According to LDA, orthorhombic SnO in Pmn21 (+1% biaxial strain in the (001) plane) (remark: doubtful: it relaxed to a cell whose proportions differ from the given one's by over 8%) has a strain energy per atom of 0.622 meV atom⁻¹ and a direction-averaged in-plane stress σip (positive for tension) of 0.643 GPa.
At the r²SCAN level, CsKIn2O2 in Cm (+3.6% shear strain between [001] and [010]) shows a strain energy per atom of 1.822 meV atom⁻¹ and a shear stress σs of 0.624 GPa.